Computed values

Crystal & Symmetry & Case & Theory & Remark & Result \\
\hline
Ba3AlO5 & I4/mcm & (110) surface, ending in half a plane of O over Ba & r2SCAN meta-GGA & - & work function 3.59 eV \\
Rb$_{2}$TbYO$_{4}$ & P$\bar{3}$m1, #164 & antisite terbium on the rubidium sublattice & HSE06 hybrid DFT & 4f levels left out & transition level ε(2+/+) measured from the VBM 4.29 eV; transition level ε(2+/+) measured down from the CBM 1.02 eV; transition level ε(+/0) measured from the VBM 4.72 eV; transition level ε(+/0) measured down from the CBM 0.58 eV; transition level ε(0/-) measured from the VBM 5.02 eV; transition level ε(0/-) measured down from the CBM 0.28 eV \\
Cu$_{2}$Ag$_{5}$ & C2/m, #12 & - & r2SCAN meta-GGA & - & unscreened Drude plasma energy 8.53 eV; unscreened plasma energy (minimum over polarisation directions) 8.36 eV; plasmonic quality factor −ε$_{1}$/ε$_{2}$ at 633 nm 5.6; percentage of solar radiation absorbed by an opaque slab 14 %; daylight transmission at 10 nm thickness 54 %; width of the hyperbolic region 0.00 eV \\
Hf$_{2}$Ni$_{7}$ & C2/m, #12 & - & r2SCAN meta-GGA & - & Hf 5d PDOS at E$_{F}$ (states/eV/Hf atom) 0.57; Ni 3d PDOS at E$_{F}$ (states/eV/Ni atom) 0.72 \\
NaLiMoO$_{4}$ & Cmcm, #63 & - & r2SCAN meta-GGA & - & V$_{zz}$(Na) 0.51 ×10²¹ V/m²; asymmetry parameter η of the Na EFG tensor 0.31; Na NQCC (absolute value) 1.28 MHz; position of the highest-frequency peak in the sodium NQR spectrum 0.649 MHz; V$_{zz}$(Li) -0.20 ×10²¹ V/m²; asymmetry parameter η of the Li EFG tensor 0.03 \\
CaLa$_{3}$Ti$_{4}$O$_{12}$ & Pm, #6 & - & r²SCAN+U & - & density 5.70 g/cm3 \\
C$_{9}$H$_{15}$N$_{3}$O & P$\bar{1}$, #2 & - & r²SCAN+rVV10 & - & C$_{44}$ 10.1 GPa; C$_{55}$ 4.8 GPa; C$_{66}$ 5.1 GPa; C$_{14}$ 2.5 GPa; C$_{15}$ 1.9 GPa; C$_{16}$ -2.1 GPa \\
Ca4Ni2RuC5 & C2/m & - & r2SCAN meta-GGA & - & Ca 3d PDOS at E$_{F}$ (states/eV/Ca atom) 0.20; Ni 3d PDOS at E$_{F}$ (states/eV/Ni atom) 0.46; Ru 4d PDOS at E$_{F}$ (states/eV/Ru atom) 0.91; C 2p PDOS at E$_{F}$ (states/eV/C atom) 0.24 \\
Ag$_{3}$ZrTe$_{4}$ & P$\bar{4}$3m, #215 & - & r²SCAN+rVV10 & - & g(E$_{F}$) 1.00 per eV per atom \\
Ti$_{4}$Mo$_{3}$Zn & Pmmm, #47 & - & r2SCAN meta-GGA & - & minimum Ti–Mo interatomic distance 2.61 Å; minimum Ti–Zn interatomic distance 2.76 Å \\
Ba$_{2}$TiSnO$_{6}$ & Fm$\bar{3}$m, #225 & - & r2SCAN meta-GGA & - & volume 13.4 A^3/atom \\
Nb$_{2}$FeIr$_{5}$ & Amm2, #38 & - & r2SCAN meta-GGA & - & absolute local spin moment on Fe including SOC 2.81 μB \\
Cu2In2SnS5 & P1 & - & optB86b-vdW & - & net magnetization 0.00 μ_B/atom \\
Ag$_{2}$BiO$_{3}$ & Pnn2, #34 & - & HSE06+SOC & - & Seebeck tensor component S$_{aa}$ at 900 K without doping 315 μV K⁻¹; Seebeck tensor component S$_{bb}$ at 900 K without doping 493 μV K⁻¹; thermopower S (undoped, c direction, 900 K) 433 μV K⁻¹ \\
MgCd$_{5}$S$_{2}$Te$_{4}$ & P3m1, #156 & - & GGA-PBEsol & - & heat of formation -0.51 eV per atom \\
FeTaTe$_{3}$ & P2$_{1}$/m, #11 & start: HSE06 & G0W0@HSE06 & - & energy separation between spin-up and spin-down conduction band minima from one-shot GW on HSE06 0.00 eV; splitting between majority- and minority-spin valence band edges in HSE06-based G0W0 0.00 eV \\